{"compound": "B2Ru3Tm", "space_group": "P6/mmm", "method": "DFT (r2SCAN)", "elastic tensor component C11 [GPa]": 379, "elastic tensor component C12 [GPa]": 197, "elastic tensor component C13 [GPa]": 148, "elastic tensor component C33 [GPa]": 433, "elastic tensor component C44 [GPa]": 125}
{"compound": "Cr2MoV8", "space_group": "C2/m", "method": "DFT (r2SCAN)", "magnitude of e²qQ/h at the Cr site [MHz]": 2.91, "highest Cr NQR frequency [MHz]": 1.46}
{"compound": "FrMn5Se8", "space_group": "C2/m", "method": "DFT (r2SCAN)", "net magnetization [T]": 0.71, "Fermi-level spin polarization [%]": 100}
{"compound": "stibnite diantimony trisulfide", "system": "selenium atom occupying a sulfur lattice site (2-fold site), substituted fraction x = 1/24", "method": "HSE06+D3", "theoretical maximum bandgap in the neighbourhood of the Fermi energy [eV]": 1.810, "theoretical E_LUMO − E_HOMO [eV]": 1.810, "measured": "undoped Sb2S3 (Pnma): band gap = 1.7 eV (0 K)"}
{"compound": "MnRhF6", "space_group": "R-3", "system": "on the lattice of CoRhF6", "method": "DFT (PBEsol)", "theoretical band gap [eV]": 0.0}
{"compound": "CuLa6Te5", "space_group": "C2/m", "method": "r²SCAN+rVV10", "enthalpy of formation [eV/atom]": -1.5}
{"compound": "InAl3P4", "space_group": "Cm", "system": "(010) surface, 5.9 Å film", "method": "hybrid DFT (HSE06)", "theoretical band gap [eV]": 2.0}
{"compound": "Ca2Ir2Al3", "space_group": "C2/m", "system": "neutral Ca vacancy, 28-atom cell, from the pure elements", "method": "hybrid DFT (HSE06)", "remark": "doubtful: it includes the strain energy of another functional's geometry", "defect formation energy [eV]": 2.9}
{"compound": "α-calcium difluoride", "system": "oxygen atom occupying a fluorine lattice site", "method": "hybrid DFT (HSE06)", "ε(+/2+) − Ev [eV]": 0.32, "Ec − ε(+/2+) [eV]": 9.13, "ε(0/+) − Ev [eV]": 2.11, "Ec − ε(0/+) [eV]": 7.34, "ε(-/0) − Ev [eV]": 4.23, "Ec − ε(-/0) [eV]": 5.22}
{"compound": "Al4InP4Sb", "space_group": "R3m", "system": "under uniaxial strain of +3% in the [11-20] direction", "method": "DFT (PBEsol)", "lowest optical phonon frequency at Γ (imaginary shown as negative) [cm^-1]": 38.66}
{"compound": "Mn3O2Sb2Sr2", "space_group": "I4/mmm", "system": "temp. 300 K", "method": "DFT (r2SCAN)", "remark": "metallic, and in good metals electrons carry most of the heat; the lattice part leaves out scattering by electrons, so may be too high", "lattice heat conductivity [W/m-K]": 3.1, "isotopically pure κph [W/m-K]": 3.1, "phonon thermal conductivity κph in grains of size 100 nm [W/m-K]": 2.3, "phononic thermal diffusivity [mm²/s]": 1.6, "isochoric volumetric heat capacity [MJ/(m³ K)]": 1.94, "anharmonic phonon line width in % of frequency (heat-capacity-weighted average)": 2.8}
{"compound": "Ca2CoNpO6", "space_group": "P21/c", "method": "r²SCAN+U", "zz component of the Ca electric-field-gradient tensor in its principal axis system [×10²¹ V/m²]": -2.40, "η of the EFG at Ca": 0.60, "magnitude of e²qQ/h at the Ca site [MHz]": 2.36, "highest Ca NQR frequency [MHz]": 0.488, "zz component of the Co electric-field-gradient tensor in its principal axis system [×10²¹ V/m²]": 9.69, "η of the EFG at Co": 0.31}
{"compound": "R3c ZnSnO3(11-20) on P42/mnm MgH2(100)", "method": "r²SCAN+rVV10", "interface separation energy [J/m²]": 2.45, "minimum interfacial distance [Å]": 1.68, "interface dipole (ID) [eV]": 1.10}
{"compound": "Cs2F6PbPd", "space_group": "Fm-3m", "method": "DFT (r2SCAN)", "average electron effective mass [m₀]": 13.00}
{"compound": "Ag7Al3Y2", "space_group": "P2/m", "method": "DFT (r2SCAN)", "average Bader charge of Y [e]": 1.75, "average Bader charge of Ag [e]": -0.85, "average Bader charge of Al [e]": 0.82}
{"compound": "(0001)-oriented F6NiRh surface", "space_group": "R-3", "system": "terminated by a half layer of Ni, with 3 F beneath", "method": "DFT (r2SCAN)", "outward displacement of the outermost Ni atoms relative to the slab centre [Å]": -2.10}
{"compound": "Y3Ir2PtSn3", "space_group": "P-62m", "method": "DFT (r2SCAN)", "D(EF) with spin-orbit interaction [per eV per atom]": 0.43}
{"compound": "vanadium(V) fluoride", "space_group": "P212121", "method": "r²SCAN+rVV10", "hole effective mass along the b axis [m₀]": 19, "effective mass of holes in the a direction [m₀]": 37}
{"compound": "AgInSSe", "space_group": "Cc", "method": "r²SCAN+rVV10 and r²SCAN", "remark": "signs depend on the cell's orientation", "piezoelectric charge coefficient d11 [pC/N]": -1.3, "piezoelectric charge coefficient d12 [pC/N]": 1.3, "piezoelectric charge coefficient d13 [pC/N]": -1.3, "piezoelectric charge coefficient d15 [pC/N]": -18.3, "piezoelectric charge coefficient d24 [pC/N]": 19.9, "piezoelectric charge coefficient d26 [pC/N]": 13.5}
{"compound": "Cs6OTe2", "space_group": "Fm-3m", "method": "r²SCAN+rVV10", "energy offset between the first and second valence bands [eV]": 0.00}
{"compound": "α-gallium mononitride", "method": "hybrid DFT (HSE06)", "minimum vertical separation between the two lowest conduction bands near the CBM (HSE06, up to 5 eV) [eV]": 2.40}
{"compound": "Br3Cl16LiRb4Sn8Te", "space_group": "P1", "method": "HSEsol", "theoretical smallest valence-to-conduction band separation at the same k-point [eV]": 3.53, "theoretical energy gap including spin-orbit interaction [eV]": 3.40, "calculated density [g/cm3]": 3.76, "decomposition energy (negative if stable) [meV atom⁻¹]": 26}
{"compound": "WCoB", "space_group": "Pnma", "method": "r²SCAN + SOC", "remark": "The undoped crystal's own electrons and holes change the coefficient by 10 μV/K or more up to 10²¹ per cm³ at 300 K, up to 10²¹ at 600 K and up to 10²¹ at 900 K, and the second set's often at heavier doping and lower temperature too. Those values, of which some even have their sign reversed, hang on the overlap, and on giving electrons and holes the same relaxation time. r2SCAN can close a real gap. HSE06 gives these bands no gap", "intrinsic a-axis conductivity normalised by the relaxation time τ at 300 K [×10¹⁸ per Ω m s]": 46, "intrinsic a-axis conductivity normalised by the relaxation time τ at 600 K [×10¹⁸ per Ω m s]": 52, "intrinsic a-axis conductivity normalised by the relaxation time τ at 900 K [×10¹⁸ per Ω m s]": 60, "intrinsic b-axis conductivity normalised by the relaxation time τ at 300 K [×10¹⁸ per Ω m s]": 99, "intrinsic b-axis conductivity normalised by the relaxation time τ at 600 K [×10¹⁸ per Ω m s]": 100, "intrinsic b-axis conductivity normalised by the relaxation time τ at 900 K [×10¹⁸ per Ω m s]": 110}
{"compound": "Hg3Te4Tl2", "space_group": "C2/c", "method": "r²SCAN+rVV10", "calculated density [g/cm3]": 8.67, "decomposition energy (negative if stable) [meV atom⁻¹]": -17, "E_coh per atom [eV/atom]": 2.10}